DFT results

At the DFT (r2SCAN) level, MgZrIrPd (space group #216) shows a shortest Mg–Ir distance of 2.79 Å, a shortest Mg–Pd distance of 2.79 Å and a shortest Zr–Ir distance of 2.79 Å. According to DFT (r2SCAN), the titanium 2p core state in Ti4O3N (space group #221) (reference: titanium, in space group 194) has an E_B referred to the Fermi level of 454.20 eV, a core-level shift of 0.40 eV, an initial-state component of the XPS chemical shift of 0.85 eV and a final-state contribution to the core-level shift of -0.45 eV. According to DFT (r2SCAN), a dilute Mg solute in LaRh3Si2 (space group Imma) (remark: it replaces Si) has a solution energy E_sol at solute saturation of 0.11 eV and a volume change ΔV of 5.9 Å³ per solute atom. At the DFT (r2SCAN) level, NiRhIr (space group #12) shows a density of states at the Fermi energy including spin-orbit interaction of 1.28 per eV per atom and a cohesive energy per atom with spin-orbit coupling (SOC) of 5.39 eV/atom. At the r2SCAN+rVV10 shifted to the HSE06 gap level, BaCuSbSe3 (space group Pbam) shows a theoretical onset–gap separation (E_onset − E_gap) of 0.33 eV, an optical absorption edge at 10 μm⁻¹ (direct transitions only) of 2.38 eV, a direct-transition absorption coefficient α(589 nm) of 3.0 per μm and an ideal solar cell efficiency for a 0.5 μm thick absorber with direct absorption only of 20.7 %. According to r2SCAN+U, Bi2CoPdO6 (space group #14) has an elastic stiffness constant C44 of 76.5 GPa, an elastic stiffness constant C55 of 60.1 GPa, an elastic stiffness constant C66 of 45.2 GPa, an elastic stiffness constant C15 of -25.4 GPa, an elastic stiffness constant C25 of -7.3 GPa and an elastic stiffness constant C35 of -8.5 GPa. At the r2SCAN+rVV10 level, Ta3B2(100) on top of Sr2TiO4(110) shows a shortest distance across the interface of 1.94 Å and an interfacial dipole of 1.28 eV. At the r2SCAN0 level, gamma-Si3N4 (space group Fd-3m) shows a θ_D of 1371 K. Experiment gives Si3N4 (phase not stated) a Debye temperature of 1248 K.